DFT results

| Crystal | Symmetry | Method | Result |
|---|---|---|---|
| KLa₅C₂Cl₁₀ | No. 14 | r²SCAN+rVV10 | m_h* (2° from a) 16 m_e; hole effective mass along the b axis 35 m_e; effective hole mass along a direction tilted 2° from the normal to the a–b plane 42 m_e |
| Cs₃AcU₂S₉ | No. 164 | r²SCAN+rVV10 | ab-plane hole mass 0.71 m_e; m_h* (∥ c) 0.99 m_e |
| Nb₃SBr₃Cl₄ | No. 156 | r²SCAN+rVV10 | ab-plane hole mass 6.3 m_e; m_h* (∥ c) 8.6 m_e |
| CaCuF₄ | No. 140 | DFT (r2SCAN) | ab-plane hole mass 23 m_e |
| MgNiP2O7 | P-1 | r²SCAN+U | m_h* (19° from a) 12 m_e; m_h* at 15° from [011̄] 20 m_e; m_h* at 7° from [11̄1̄] 47 m_e |
| Na₃Dy₂BiTe₆ | No. 12 | r²SCAN+rVV10 | m_h* (7° from a) 0.92 m_e; hole effective mass along the b axis 1.2 m_e; effective hole mass along a direction tilted 7° from the normal to the a–b plane 2.4 m_e |
| BaLaCuTeSeS | Pnma | r²SCAN+rVV10 | m_h* (∥ c) 0.79 m_e; hole effective mass along a 1.9 m_e; hole effective mass along the b axis 2.1 m_e |
| Li₂Mg₃Si₂ | No. 160 | DFT (r2SCAN) | ab-plane hole mass 0.27 m_e; m_h* (∥ c) 1.1 m_e |
| InGa₂Br₈ | No. 12 | r²SCAN+rVV10 | hole effective mass along the b axis 4.0 m_e; m_h* (13° from a) 6.0 m_e; effective hole mass along a direction tilted 13° from the normal to the a–b plane 37 m_e |
| In(SeO₄)F | No. 12 | DFT (r2SCAN) | hole effective mass along the b axis 3.2 m_e; m*_h (∥ [101]) 5.5 m_e; m_h* at 2° from [101̄] 8.3 m_e |
| ZnSbO₂Br | No. 11 | r²SCAN+rVV10 | m_h* (9° from a) 0.68 m_e; hole effective mass along the b axis 1.4 m_e; effective hole mass along a direction tilted 9° from the normal to the a–b plane 3.3 m_e |
| AgTeF5 | C2/c | DFT (r2SCAN) | hole effective mass m_h* at 11° from [001] 0.64 m_e; hole effective mass at 11° from the normal to the bc plane 0.76 m_e; hole effective mass along the b axis 4.1 m_e |